At the r2SCAN level, LiIrS$_{2}$ (lithium iridium sulfide) (P$\bar{3}$m1, No. 164) shows a volume of the unit cell (4 atoms) of 63.52 Å³ and a volume per atom of 15.88 Å³. According to r2SCAN+U+rVV10, Zn$_{2}$CoMnO$_{4}$ (zinc cobalt manganese oxide) (Pm, No. 6) has a unit cell volume (Z = 1) of 96.88 Å³. At the PET-OMAD-S (machine-learned potential) level, WGeSi (I4mm) shows a volume of the unit cell of 84.83 Å³, a number of formula units Z of 2 and a volume per atom of 14.14 Å³. At the AM05 level, InTe3 (R3m) shows a cell volume (hexagonal axes) of 363.4 Å³, a number of formula units Z of 3 and a volume per atom of 30.29 Å³. According to r2SCAN, TbMn2Ge2 (I4/mmm) has a volume of the conventional unit cell of 181.3 Å³ and a number of atoms in the cell of 10. According to r2SCAN+D3(BJ), V2S5 (P21/m) has a unit-cell volume of 280.4 Å³ and a number of formula units Z of 2. At the r2SCAN level, intermetallic MgNbCu$_{2}$ (Fm$\bar{3}$m, No. 225) shows a cell volume of 236.3 Å³ and a number of formula units Z of 4. At the r2SCAN+U level, kalsilite-type FeKSiO$_{4}$ shows a conventional cell volume (Z = 2) of 215.0 Å³. According to PBEsol, ZnLaPO (P4/nmm, No. 129) has a unit-cell volume of 139.6 Å³ and a number of atoms in the cell of 8. According to r2SCAN, Na$_{4}$CuPdF$_{8}$ (sodium copper palladium fluoride) (P$\bar{1}$, No. 2) has a unit cell volume of 175.3 Å³ and a number of atoms in the cell of 14. According to r2SCAN, YPtSi (yttrium platinum silicide) (P$\bar{6}$m2, No. 187) has a cell volume of 59.82 Å³ and a number of formula units Z of 1. At the PET-OMat-S+D3(BJ) (machine-learned potential) level, Zn$_{2}$Si$_{2}$Bi$_{3}$Sb (P1, No. 1) shows a volume of the unit cell of 237.7 Å³ and a number of atoms in the cell of 8. At the PBE level, GeTiO$_{4}$ (P$\bar{4}$2$_{1}$m, No. 113) shows a unit-cell volume of 122.8 Å³ and a number of atoms in the cell of 12. According to r2SCAN, TiSiC$_{2}$ (R3m, No. 160) has a volume of the unit cell (hexagonal axes) of 141.0 Å³ and a number of atoms in the cell of 12. At the PBE level, Mo$_{2}$V$_{2}$Ge$_{3}$Si$_{5}$ (Amm2, No. 38) shows a unit cell volume of 336.3 Å³, a number of formula units Z of 2 and a volume per atom of 14.01 Å³. At the PET-OMat-S (machine-learned potential) level, intermetallic Nb$_{2}$CrFe$_{3}$ (R$\bar{3}$m, No. 166) shows a volume of the conventional unit cell (hexagonal axes) of 237.1 Å³, a number of formula units Z of 3 and a volume per atom of 13.17 Å³. According to PW91, hcp Pt (P6$_{3}$/mmc, No. 194) has a volume of the unit cell of 31.64 Å³ and a number of atoms in the cell of 2. According to r2SCAN, Ba2MnWO6 (I4/mmm) (remark: not the ground state) has a cell volume of 276.3 Å³ and a number of formula units Z of 2. At the PET-OMat-S (machine-learned potential) level, ordered MgS$_{0.5}$Te$_{0.5}$ (P$\bar{4}$m2, No. 115) shows a conventional cell volume of 113.1 Å³ and a number of atoms in the cell of 4. At the r2SCAN level, intermetallic Rb$_{4}$Au$_{7}$Sn$_{2}$ (R$\bar{3}$m, No. 166) shows a unit cell volume (hexagonal axes) of 1186 Å³ and a number of atoms in the cell of 39. At the CHGNet 0.3.0 (machine-learned potential) level, ScGaAl$_{2}$O$_{6}$ (scandium gallium aluminum oxide) (R3, No. 146) shows a unit cell volume (hexagonal axes, 30 atoms) of 294.5 Å³. According to r2SCAN, PbMg$_{2}$ZnSe$_{4}$ (lead magnesium zinc selenide) (Pm, No. 6) has a conventional cell volume (8 atoms) of 223.5 Å³ and a volume per atom of 27.94 Å³. At the PBEsol level, K2Au4AsPSe8 (P222) shows a unit cell volume of 437.6 Å³ and a number of formula units Z of 1. According to PBEsol, BaSr3Pt4Te4 (C2/m) has a volume of the conventional unit cell of 632.2 Å³, a number of formula units Z of 2 and a volume per atom of 26.34 Å³.